crystal	symmetry	system	functional	result
La$_2$ZnCd	Pmm2, orthorhombic	-	PET-MAD-S 1.6 (machine-learned potential)	lowest optical phonon at the zone centre (negative if imaginary) 32.53 cm⁻¹
monoclinic Ag$_2$CO$_3$	-	at 7.5 GPa	CAM-B3LYP	lowest optical phonon at the zone centre (negative if imaginary) 21.36 cm⁻¹
Ga2SnTe	I-42d	-	PET-OMat-S (machine-learned potential)	lowest optical phonon at the zone centre (negative if imaginary) 42.09 cm⁻¹
In$_6$NP$_4$As	R3, rhombohedral	-2% (0001) biaxial strain	PBEsol	lowest optical phonon at the zone centre (negative if imaginary) 48.47 cm⁻¹
LaPtIn3	I4mm	-	BEEF-vdW	lowest optical phonon at the zone centre (negative if imaginary) 36.81 cm⁻¹
Mo$_5$Ru$_3$	Cmmm, orthorhombic	-	PET-OMat-S (machine-learned potential)	lowest optical phonon at the zone centre (negative if imaginary) -72.23 cm⁻¹
InGa$_5$P$_3$Sb$_3$	P3m1, trigonal	-1% (11$\bar{2}$0) biaxial strain	PBEsol	lowest optical phonon at the zone centre (negative if imaginary) 23.36 cm⁻¹
KBaSeCl	P4/mmm, tetragonal	-	PBEsol	lowest optical phonon at the zone centre (negative if imaginary) 58.50 cm⁻¹; mean electronic relative permittivity 3.889; mean lattice thermal conductivity at 300 K 3.321 W/(m K); lattice thermal conductivity across the c axis at 300 K 3.619 W/(m K); mean lattice thermal conductivity at 300 K with a single isotope of each element 3.357 W/(m K); long-wavelength refractive index (mean over directions) 1.972
Ag2SnSTe2	P3m1	-	PBEsol	lowest optical phonon at the zone centre (negative if imaginary) 32.47 cm⁻¹
ilmenite-type ZnTiO$_3$	-	-	PBEsol	lowest optical phonon at the zone centre (negative if imaginary) 135.2 cm⁻¹; mean electronic relative permittivity 5.903; long-wavelength refractive index (mean over directions) 2.430; birefringence (extraordinary less ordinary index) -0.237
KLiO	I4/mmm, tetragonal	-	PBEsol	lowest optical phonon at the zone centre (negative if imaginary) 64.12 cm⁻¹; mean electronic relative permittivity 2.866; long-wavelength refractive index (mean over directions) 1.693
YNi$_2$Si$_2$	I4/mmm, tetragonal	+2% (110) biaxial strain	HSE06	lowest optical phonon at the zone centre (negative if imaginary) 119.0 cm⁻¹